Computed values

With r2SCAN+U, we obtain for FePtO2 in R-3m a mean Bader effective charge QB of Fe of 1.89 e, a mean Bader effective charge QB of Pt of 0.48 e and a mean Bader effective charge QB of O of -1.18 e.
With r²SCAN, we obtain for Ca2Ni3AgSb4 in P-4m2 a mean Bader effective charge QB of Ca of 1.44 e, a mean Bader effective charge QB of Ni of -0.37 e, a mean Bader effective charge QB of Ag of -0.30 e and a mean Bader effective charge QB of Sb of -0.37 e.
With r2SCAN+rVV10, we obtain for Ba2AgZrSe5 in Cmc21 a mean Bader effective charge QB of Ag of 0.27 e, a mean Bader effective charge QB of Ba of 1.44 e, a mean Bader effective charge QB of Zr of 2.06 e and a mean Bader effective charge QB of Se of -1.04 e.
Calculations on ordered Cs0.5Rb1.5Se in Pmc21 with r2SCAN+rVV10 yield a mean Bader effective charge QB of Cs of 0.73 e, a mean Bader effective charge QB of Rb of 0.76 e and a mean Bader effective charge QB of Se of -1.50 e.
With r²SCAN, we obtain for K2UZrS4 in P2/m a mean Bader effective charge QB of K of 0.79 e, a mean Bader effective charge QB of U of 1.90 e, a mean Bader effective charge QB of Zr of 1.97 e and a mean Bader effective charge QB of S of -1.36 e.
With r²SCAN, we obtain for Ce2Ni3CuSi4 in P-4m2 a mean Bader effective charge QB of Ce of 1.53 e, a mean Bader effective charge QB of Ni of -0.75 e, a mean Bader effective charge QB of Cu of -0.36 e and a mean Bader effective charge QB of Si of -0.11 e.
With r²SCAN, we obtain for BaAg2TiO4 in I222 a mean Bader effective charge QB of Ag of 0.57 e, a mean Bader effective charge QB of Ba of 1.58 e, a mean Bader effective charge QB of Ti of 2.18 e and a mean Bader effective charge QB of O of -1.23 e.
With r²SCAN, we obtain for K2AgBiF6 in P21/c a mean Bader effective charge QB of K of 0.90 e, a mean Bader effective charge QB of Ag of 0.79 e, a mean Bader effective charge QB of Bi of 2.20 e and a mean Bader effective charge QB of F of -0.80 e.
Calculations on U2O2Cl5 in Cmmm with r2SCAN+U yield a mean Bader effective charge QB of U of 2.67 e, a mean Bader effective charge QB of O of -1.10 e and a mean Bader effective charge QB of Cl of -0.63 e.
With r²SCAN, we obtain for Pd6GaSe2 in I4mm a mean Bader effective charge QB of Pd of -0.06 e, a mean Bader effective charge QB of Ga of 0.71 e and a mean Bader effective charge QB of Se of -0.17 e.
With r2SCAN+rVV10, we obtain for YbSe4Br6 in P-1 a mean Bader effective charge QB of Yb of 1.86 e, a mean Bader effective charge QB of Se of 0.31 e and a mean Bader effective charge QB of Br of -0.52 e.
With r²SCAN, we obtain for LiNiUS3 in P21/m a mean Bader effective charge QB of Li of 0.90 e, a mean Bader effective charge QB of Ni of 0.41 e, a mean Bader effective charge QB of U of 2.03 e and a mean Bader effective charge QB of S of -1.12 e.
With r²SCAN, we obtain for Ca3MgRh in C2/m a mean Bader effective charge QB of Ca of 1.18 e, a mean Bader effective charge QB of Mg of -0.47 e and a mean Bader effective charge QB of Rh of -3.05 e.
With r²SCAN, we obtain for YMg2Sn2 in P4/mmm a mean Bader effective charge QB of Y of 1.63 e, a mean Bader effective charge QB of Mg of 1.37 e and a mean Bader effective charge QB of Sn of -2.18 e.
Calculations on Ca2CuO2F2 in I4/mmm with r2SCAN+U yield a mean Bader effective charge QB of Ca of 1.64 e, a mean Bader effective charge QB of Cu of 1.05 e, a mean Bader effective charge QB of O of -1.31 e and a mean Bader effective charge QB of F of -0.86 e.
Calculations on Tl2Ag2ZrSe4 in C2/m with r2SCAN+rVV10 yield a mean Bader effective charge QB of Tl of 0.57 e, a mean Bader effective charge QB of Ag of 0.23 e, a mean Bader effective charge QB of Zr of 2.04 e and a mean Bader effective charge QB of Se of -0.91 e.
Calculations on CaPd2Si3 in C2/m with r²SCAN yield a mean Bader effective charge QB of Ca of 1.40 e, a mean Bader effective charge QB of Pd of -0.91 e and a mean Bader effective charge QB of Si of 0.14 e.
With r²SCAN, we obtain for MgAg14Al in Amm2 a mean Bader effective charge QB of Mg of 1.57 e, a mean Bader effective charge QB of Ag of -0.16 e and a mean Bader effective charge QB of Al of 0.65 e.
Calculations on ZnGa2Br8 in C2/m with r2SCAN+rVV10 yield a mean Bader effective charge QB of Zn of 1.09 e, a mean Bader effective charge QB of Ga of 1.40 e and a mean Bader effective charge QB of Br of -0.49 e.
With r²SCAN, we obtain for Zr3CN2 in P-3m1 a mean Bader effective charge QB of Zr of 2.01 e, a mean Bader effective charge QB of C of -2.16 e and a mean Bader effective charge QB of N of -1.94 e.
With r2SCAN+U, we obtain for NiTcO5 in C2/c a mean Bader effective charge QB of Ni of 1.46 e, a mean Bader effective charge QB of Tc of 2.62 e and a mean Bader effective charge QB of O of -0.82 e.
With r²SCAN, we obtain for TiV3C2As2 in P3m1 a mean Bader effective charge QB of Ti of 1.57 e, a mean Bader effective charge QB of V of 1.36 e, a mean Bader effective charge QB of C of -1.82 e and a mean Bader effective charge QB of As of -0.99 e.
With r2SCAN+rVV10, we obtain for Sr4BiAs2 in I-42d a mean Bader effective charge QB of Sr of 1.37 e, a mean Bader effective charge QB of Bi of -1.70 e and a mean Bader effective charge QB of As of -1.89 e.
Calculations on Hg2P2O7·2H2O in P-1 with r²SCAN yield a mean Bader effective charge QB of Hg of 1.26 e, a mean Bader effective charge QB of H of 0.63 e, a mean Bader effective charge QB of P of 3.86 e and a mean Bader effective charge QB of O of -1.42 e.
Calculations on Rb2HgU3Se8 in P1 with r2SCAN+rVV10 yield a mean Bader effective charge QB of Rb of 0.82 e, a mean Bader effective charge QB of Hg of -0.02 e, a mean Bader effective charge QB of U of 1.99 e and a mean Bader effective charge QB of Se of -0.95 e.
Calculations on Pd7InAs2Te2 in I4/mmm with r²SCAN yield a mean Bader effective charge QB of Pd of -0.20 e, a mean Bader effective charge QB of In of 0.82 e, a mean Bader effective charge QB of As of 0.17 e and a mean Bader effective charge QB of Te of 0.11 e.
With r²SCAN, we obtain for Ca5Ag4Ga in P4/mmm a mean Bader effective charge QB of Ca of 1.33 e, a mean Bader effective charge QB of Ag of -1.31 e and a mean Bader effective charge QB of Ga of -1.43 e.
With r²SCAN, we obtain for Sr3NiC4 in C2/m a mean Bader effective charge QB of Sr of 1.40 e, a mean Bader effective charge QB of Ni of -0.31 e and a mean Bader effective charge QB of C of -0.97 e.
Calculations on MgZrTeO6 in P-31c with r²SCAN yield a mean Bader effective charge QB of Mg of 1.79 e, a mean Bader effective charge QB of Zr of 2.69 e, a mean Bader effective charge QB of Te of 3.43 e and a mean Bader effective charge QB of O of -1.32 e.
With r2SCAN+rVV10, we obtain for CoBi3 in P21/c a mean Bader effective charge QB of Co of -0.26 e and a mean Bader effective charge QB of Bi of 0.09 e.
Calculations on BiIn2GaS6 in C2/c with r2SCAN+rVV10 yield a mean Bader effective charge QB of Bi of 1.42 e, a mean Bader effective charge QB of In of 1.40 e, a mean Bader effective charge QB of Ga of 1.30 e and a mean Bader effective charge QB of S of -0.92 e.
With r2SCAN+U, we obtain for Ba3Mn2HfO9 in P63/mmc a mean Bader effective charge QB of Ba of 1.60 e, a mean Bader effective charge QB of Mn of 1.98 e, a mean Bader effective charge QB of Hf of 2.65 e and a mean Bader effective charge QB of O of -1.27 e.